DFT results

formula & symmetry & system & method & remark & result \\
\hline
SrCaMnTiO$_6$ & Pma2 & - & r²SCAN+U & - & Bader volume averaged over Sr sites 14.8 Å³; Bader volume averaged over Ca sites 11.5 Å³; Bader volume averaged over Mn sites 6.6 Å³; Bader volume averaged over Ti sites 6.5 Å³; Bader volume averaged over O sites 12.0 Å³ \\
In(110) (I4/mmm)/TlI(111) (Cmcm) & - & - & r²SCAN+rVV10 & - & shortest distance across the interface 3.52 Å; interface dipole -0.11 eV \\
AcCd & Pm$\bar{3}$m & - & r2SCAN meta-GGA & - & NN Ac–Cd separation 3.53 Å \\
Sr2Cu2O5 & Pbam & - & r2SCAN meta-GGA & - & square root of the per-axis mean-square displacement (MSD) of Sr at 0 K 0.039 Å; square root of the per-axis mean-square displacement (MSD) of Cu at 0 K 0.037 Å; square root of the per-axis mean-square displacement (MSD) of O at 0 K 0.061 Å \\
Ti$_6$AgSn & P$\bar{6}$m2 & - & r2SCAN meta-GGA & metallic, and in good metals electrons carry most of the heat & bulk-to-shear modulus ratio 2.78; longitudinal sound velocity 5.21 km s⁻¹; shear wave velocity 2.57 km s⁻¹; average elastic wave velocity v$_m$ 2.88 km s⁻¹; Debye temperature θ$_D$ 329 K; minimum lattice thermal conductivity 0.85 W/m·K \\
Tl2NiCl5 & P4/mmm & - & r²SCAN+U+rVV10 & - & ⟨q$_{Bader}$⟩(Tl) 0.79 e; ⟨q$_{Bader}$⟩(Ni) 1.16 e; ⟨q$_{Bader}$⟩(Cl) -0.55 e \\
Ti8AlC4 & C2/m & neutral H interstitial, 26-atom cell, from the pure elements & TM & doubtful: it includes the strain energy of another functional's geometry & defect formation enthalpy ΔH$_f$ -0.61 eV \\
Sr$_2$Bi$_3$ & Immm & - & r²SCAN+rVV10 & - & main component V$_{zz}$ of the EFG tensor at Sr 1.90 ×10²¹ V/m²; η of the EFG at Sr 0.21; magnitude of e²qQ/h at the Sr site 14.0 MHz; highest Sr NQR frequency 2.33 MHz \\
ThCr2Si2-type BaCo$_2$As$_2$ & - & - & r2SCAN meta-GGA & - & Bader volume averaged over Ba sites 25.8 Å³; Bader volume averaged over Co sites 13.1 Å³; Bader volume averaged over As sites 23.4 Å³ \\
Zn$_5$In$_2$S$_8$ & I$\bar{4}$m2 & - & r2SCAN meta-GGA & - & c$_v$ at 298 K 0.417 J g⁻¹ K⁻¹ \\
Ru3Ge2 & P21 & - & r2SCAN meta-GGA & - & mean atomic volume 14.1 A^3/atom \\
ScPt$_2$Pb & P6$_3$/mmc & - & r2SCAN meta-GGA & - & density 13.65 g cm⁻³; energy relative to the most stable decomposition products 161 meV/atom; E$_{coh}$ 5.30 eV atom⁻¹; density of states at the Fermi level 0.50 per eV per atom \\
Al7P4As2Sb & R3m & - & GGA-PBEsol & - & lowest zone-center optical phonon frequency (negative if imaginary) 39.58 cm⁻¹; κ$_l$,avg (300 K) 24.79 W/m·K; lattice thermal conductivity perpendicular to the c axis at 300 K 31.28 W/m·K; lattice thermal conductivity (κ$_{xx}$ + κ$_{yy}$ + κ$_{zz}$)/3 at 300 K with one isotope per element 24.91 W/m·K \\
Sc$_2$IrAgGa$_4$ & Amm2 & - & r2SCAN meta-GGA & - & imaginary part of the interband dielectric function at 3 eV 14; imaginary part of the interband dielectric function at 5 eV 8.8 \\
LaBi$_3$O$_6$ & Cm & spin polarisation off & r²SCAN+rVV10 & - & ΔE$_f$ -1.96 eV atom⁻¹ \\
AuPS$_4$ & P$\bar{1}$ & - & r²SCAN+rVV10 & - & bulk-to-shear modulus ratio 1.91; longitudinal sound velocity 2.59 km s⁻¹; shear wave velocity 1.44 km s⁻¹; average elastic wave velocity v$_m$ 1.60 km s⁻¹; Debye temperature θ$_D$ 162 K; minimum lattice thermal conductivity 0.35 W/m·K \\
ScSbTe$_3$ & Pnma & scandium self-interstitial, optimal growth conditions for forming the defect & r²SCAN+rVV10 with HSE06 band edges & - & E$_{form}$ (E$_F$ at midgap) 2.32 eV \\
ScAu$_5$ & P4/mmm & - & vdW-DF & doubtful: it relaxed to a cell whose proportions differ from the given one's by over 8% & density of states within about 0.2 eV of the Fermi energy 0.414 states/eV per atom \\
HfNbCoSi2 & C2/m & -3% biaxial strain in the (010) plane & PET-OMat-S (machine-learned potential) & - & E$_{strain}$ 24.96 meV/atom; average in-plane stress (tensile positive) -9.114 GPa \\
BaNiF6 & R-3m & (10-10) surface, ending in F (out of 3 F) over 2 F (out of 3 F) and BaNi & r²SCAN+U & - & Δz of surface F (positive away from the slab center) -0.04 Å \\
SrHgO$_2$ & R$\bar{3}$m & - & r2SCAN meta-GGA & - & bulk-to-shear modulus ratio 4.59; longitudinal sound velocity 3.52 km s⁻¹; shear wave velocity 1.45 km s⁻¹; average elastic wave velocity v$_m$ 1.64 km s⁻¹; Debye temperature θ$_D$ 179 K; minimum lattice thermal conductivity 0.48 W/m·K \\
calcite-type ScBO$_3$ & R$\bar{3}$c & - & r2SCAN meta-GGA & - & electron–LO-phonon coupling constant α$_e$ 3.34; binding energy of the electron polaron 288 meV; electron polaron effective mass 3.3 m_e; Fröhlich coupling constant α for holes 4.74; E$_{bind}$ of the hole polaron 418 meV; average LO phonon energy 82 meV \\
RhPt4 & I4/m & - & r2SCAN meta-GGA & - & number of electrons in occupied 4d states per Rh atom 8.2; Rh 4d-band center vs. E$_F$ (occupied states) -2.74 eV; number of electrons in occupied 5d states per Pt atom 8.9; Pt 5d-band center vs. E$_F$ (occupied states) -3.51 eV \\
SrO$_2$ & Immm & - & r²SCAN shifted to the HSE06 gap & - & threshold energy for direct absorption of 1 per micrometer 4.38 eV; calculated optical absorption onset relative to E$_g$ 0.17 eV; optical absorption coefficient for vertical transitions at a wavelength of 589 nm 0.00 per μm; ideal solar cell efficiency for a 0.5 μm thick absorber with direct absorption only 0.0 % \\
GaGeO$_3$ & P$\bar{3}$1m & - & r2SCAN meta-GGA & - & average LO phonon energy 73 meV \\
MgPd$_{12}$Ag$_3$ & P4/mmm & - & r2SCAN meta-GGA & - & mean atomic volume 15.4 A^3/atom \\
Ti2Ge3Si & C2221 & - & r2SCAN meta-GGA & - & upper limit of the phonon spectrum 361 cm⁻¹; DOS-weighted average phonon frequency ω$_{av}$ 207 cm⁻¹; Debye temp. (from avg. phonon frequency) 397 K; width of the largest phonon bandgap 17 cm⁻¹; ZPVE 38.5 meV/atom; c$_v$ at 298 K 0.400 J g⁻¹ K⁻¹ \\
RbIn$_3$Br$_4$ & Cmmm & - & r²SCAN+rVV10 & - & main component V$_{zz}$ of the EFG tensor at Rb 0.36 ×10²¹ V/m²; η of the EFG at Rb 0.75; magnitude of e²qQ/h at the Rb site 1.15 MHz; highest Rb NQR frequency 0.628 MHz \\
Pt$_2$Cu$_3$ & C2/m & - & r2SCAN meta-GGA & - & R at λ = 450 nm 58 %; R at λ = 550 nm 62 %; R at λ = 633 nm 65 %; R at λ = 650 nm 66 % \\
Sr$_2$In$_2$O$_5$ & C2/m & (010)-oriented surface, terminated by Sr$_2$In$_2$O$_5$ over Sr$_2$In$_2$O$_5$, from the bulk band edges & HSE06 hybrid DFT & - & E$_{vac}$ − E$_{VBM}$ 5.12 eV \\
Ca$_2$ZnIn$_5$ & I4/mmm & - & r2SCAN meta-GGA & - & abs. cross section per particle volume (small sphere in water, 400–700 nm) 9.6 μm²/μm³; abs. cross section per particle volume (small sphere in water, 700–1350 nm) 1.8 μm²/μm³ \\
Ni$_3$Cu$_3$Ga$_2$ & Pmmm & - & GGA-PBEsol & - & ΔE$_f$ -0.26 eV atom⁻¹ \\